| Crystal | Symmetry | System | Method | Remark | Energy of formation [eV] |
|---|---|---|---|---|---|
| WMo$_2$CrN$_4$ | P$\bar{6}$m2, #187 | neutral missing Mo atom (v$_\text{Mo}$), 32-atom cell, μ$_i$ = μ$_i$(pure element) | HSE06 | doubtful: it includes the strain energy of another functional's geometry | 0.55 |
| FrMnSb | P4/nmm | neutral Mn vacancy, 24-atom cell, from the pure elements | r2SCAN | - | 1.87 |
| Ga3AlNAs3 | Pm | neutral Ga vacancy (site 2 of 3), 32-atom cell, from the pure elements | SevenNet-l3i5 (machine-learned potential) | - | 1.60 |
| K$_2$IrF$_6$ | P$\bar{3}$m1, #164 | neutral He interstitial (He$_\text{i}$), 27-atom cell, μ$_i$ = μ$_i$(pure element) | SOGGA | doubtful: it includes the strain energy of another functional's geometry | 0.76 |
| In$_5$AlPSb$_5$ | P1, #1 | neutral Al-on-In antisite defect (Al$_\text{In}$) (site 1 of 5), 36-atom cell, μ$_i$ = μ$_i$(pure element) | LDA | doubtful: it includes the strain energy of another functional's geometry | -0.21 |
| Ag$_3$NSeO$_3$ | R3c, #161 | neutral missing Ag atom (v$_\text{Ag}$), Ag-rich growth conditions | r2SCAN | ends as O on Ag's site beside a vacancy of O | 0.18 |
| Ga$_3$Al$_3$P$_4$As$_2$ | Cm, #8 | neutral missing P atom (v$_\text{P}$) (site 2 of 4), 36-atom cell, μ$_i$ = μ$_i$(pure element) | LDA | doubtful: it includes the strain energy of another functional's geometry | 3.99 |
| beta-CsBiS2 | P21/c | neutral S vacancy, S-rich | r2SCAN+rVV10 | - | 1.79 |
| ScF$_3$ | Pm$\bar{3}$m, #221 | neutral missing Sc atom (v$_\text{Sc}$), Sc-rich growth conditions | r2SCAN | - | 20.57 |
| Hg$_3$Zn$_2$SeTe$_4$ | Imm2, #44 | neutral Se-on-Te antisite defect (Se$_\text{Te}$) (site 4 of 4), 30-atom cell, μ$_i$ = μ$_i$(pure element) | HSE06 | doubtful: it includes the strain energy of another functional's geometry | -0.22 |
| Cd$_5$ZnSTe$_5$ | Pmm2, #25 | neutral missing Cd atom (v$_\text{Cd}$) (site 3 of 5), 24-atom cell, μ$_i$ = μ$_i$(pure element) | SG4 | doubtful: it includes the strain energy of another functional's geometry | 2.27 |
| Sr$_2$Bi$_2$Ti$_2$OF$_2$ | I4/mmm, #139 | neutral missing Ti atom (v$_\text{Ti}$), Ti-rich growth conditions | r2SCAN | - | 2.04 |
| CoNi$_3$Si$_4$ | R3, #146 | neutral Si-on-Ni antisite defect (Si$_\text{Ni}$), 32-atom cell, μ$_i$ = μ$_i$(pure element) | r2SCAN | - | 4.37 |
| ZrTiSnS$_6$ | - | neutral Sn-on-Ti antisite defect (Sn$_\text{Ti}$) in a sheet, 36-atom cell, μ$_i$ = μ$_i$(pure element) | PET-OMAD-S (machine-learned potential) | doubtful | 2.65 |